B4Mo3Ru10Sc3 (#38) by r²SCAN -> theoretical band gap 0.00 eV
MnTiW2 (#129) by PBEsol -> theoretical band gap 0.00 eV
H2NaO2Rb (#140) by HSE06 -> theoretical band gap 5.44 eV
BiCa2O6Sb (#148) by r²SCAN -> theoretical band gap 3.12 eV
BiPdSe3Y (#63) by HSE06 -> theoretical band gap 0.06 eV
CuNiZn2Ge (P2/m), 1 + 1 superlattice by HSE12s -> theoretical band gap 0.00 eV
As2AuIn3S2 (#115) by HSE06 -> theoretical band gap 0.21 eV
Pt3Ru2 (#166), ε_biax = +1.6% in the (0001) plane by PBEsol -> theoretical band gap 0.00 eV